Simulation summary

Q: What does RPA@r2SCAN give for rhombohedral Au2PSe (R-3m, No. 166) (remark: doubtful: it includes the strain energy of another functional's geometry)?
A: The heat of formation is 0.24 eV per atom.

Q: What does r2SCAN give for triclinic CuRb4Ge2O7 (P-1, No. 2)?
A: The heat of formation is -1.71 eV per atom.

Task: estimate the r2SCAN+rVV10 result for monoclinic RhY4Cl5 (C2/m, No. 12).
Answer: heat of formation -1.97 eV per atom

Q: What does r2SCAN+rVV10 give for orthorhombic CsGeCl3 (cesium trichlorogermanate) (Cmc21, No. 36)?
A: The heat of formation is -1.60 eV per atom.

Task: estimate the HSE06 result for K2GaYO4 (P2/m).
Answer: heat of formation -2.20 eV per atom

Task: estimate the r2SCAN result for orthorhombic Ga5Zn (Cmmm, No. 65).
Answer: heat of formation 0.13 eV per atom

Task: estimate the PET-OMat-S (machine-learned potential) result for monoclinic NiCu2SiSe2Te2 (C2, No. 5).
Answer: heat of formation -0.16 eV per atom

Task: estimate the SCAN+rVV10 result for monoclinic C5FeSe5 (C2/c, No. 15) (remark: doubtful: it includes the strain energy of another functional's geometry).
Answer: heat of formation 1.03 eV per atom